Computed values

BaRh3Cd2 (P6/mmm) / rev-vdW-DF2 / density of states within about 0.2 eV of the Fermi level 1.261 states/eV per atom
L12 NbRu3 (Pm-3m, cubic), uniaxially strained by -2.4% along [110] / vdW-DF3-opt1 / density of states within about 0.2 eV of the Fermi level 1.136 states/eV per atom / mean Fermi velocity 4.694 10⁵ m/s
BaIrPdO6 (P312), -2.4% biaxial strain in the (0001) plane, other dimensions held / BLYP / density of states within about 0.2 eV of the Fermi level 0.337 states/eV per atom / spin polarisation near the Fermi level 12.17 % / largest spin moment on one atom 1.313 μB
CoPtCu (P4/nmm) / PBEsol+SOC / density of states within about 0.2 eV of the Fermi level 0.790 states/eV per atom / largest spin moment on one atom 1.789 μB / largest orbital moment on one atom, in size 0.066 μB